Computed values

MoSBr (space group F$\bar{4}$3m, #216); optB86b-vdW; unit cell volume: 981.6 Å³; number of atoms in the cell: 48
LuTe$_{3}$ (space group P2$_{1}$/c, #14); r2SCAN+rVV10; unit cell volume: 1607 Å³; number of formula units Z: 12
AgY$_{2}$ScC (space group P4/mmm, #123); GGA-PBEsol; unit cell volume (Z = 1): 104.8 Å³
GeSiO$_{4}$ (space group Cmmm, #65); PET-OMat-S+D3(BJ) (machine-learned potential); unit cell volume: 104.6 Å³; number of formula units Z: 2
MnCoZnGe (space group I$\bar{4}$m2, #119); r²SCAN; unit cell volume: 104.0 Å³; number of atoms in the cell: 8
VPd$_{2}$Ag (space group P4/mmm, #123); vdW-DF-C09; unit cell volume (Z = 1): 58.64 Å³
chalcopyrite CuAlSe$_{2}$; r²SCAN; unit cell volume (Z = 4): 345.8 Å³
Li$_{3}$P (space group P6/mmm, #191); GGA-PBE; unit cell volume: 79.87 Å³; number of formula units Z: 1
NbPd$_{5}$Al$_{4}$ (space group P4/mmm, #123); r²SCAN; unit cell volume (Z = 1): 145.8 Å³
InNbWN$_{4}$ (space group Cm, #8); r²SCAN; unit cell volume: 1051 Å³; number of atoms in the cell: 84
PtNi$_{2}$Cu$_{2}$Al$_{5}$ (space group P4mm, #99); HSE06; unit cell volume (Z = 1): 128.8 Å³
NpP (space group P6$_{3}$/mmc, #194); GGA-PBEsol; unit cell volume (Z = 2): 84.96 Å³
Al2SiSe (space group I-42d); r²SCAN; unit cell volume: 374.9 Å³; number of formula units Z: 4
SmNi3Al4O12 (space group Im-3); r²SCAN; unit cell volume: 360.8 Å³; number of atoms in the cell: 40
Ga$_{4}$SeS$_{3}$ (space group P$\bar{6}$m2, #187); PET-OMat-S+D3(BJ) (machine-learned potential); unit cell volume: 356.0 Å³; number of formula units Z: 2
SrSi$_{2}$B$_{2}$O$_{8}$ (space group P$\bar{3}$, #147); r²SCAN; unit cell volume: 148.6 Å³; number of atoms in the cell: 13
YNi$_{4}$Si (space group Cmmm, #65); r²SCAN; unit cell volume (12 atoms): 159.6 Å³
La2Tl (space group P-6m2); r²SCAN; unit cell volume: 199.0 Å³; number of formula units Z: 2; volume per atom: 33.16 Å³
In2GaB6 (space group R-3m); WC; unit cell volume (hexagonal axes): 293.3 Å³; number of atoms in the cell: 27; volume per atom: 10.86 Å³
PrAlO$_{3}$ (space group R$\bar{3}$c, #167); optB88-vdW; unit cell volume (hexagonal axes, 30 atoms): 327.0 Å³
BeP2O6 (space group C2221); r²SCAN; unit cell volume (Z = 8): 912.2 Å³; volume per atom: 12.67 Å³
LaReFeSi2 (space group Imma); GGA-PBE; unit cell volume: 347.2 Å³; number of atoms in the cell: 20
LuNi$_{4}$As$_{2}$ (space group P4$_{2}$/mnm, #136); r²SCAN; unit cell volume: 189.4 Å³; number of atoms in the cell: 14
SrIn$_{2}$I$_{4}$ (space group C2/m, #12); r2SCAN+rVV10; unit cell volume: 584.6 Å³; number of atoms in the cell: 14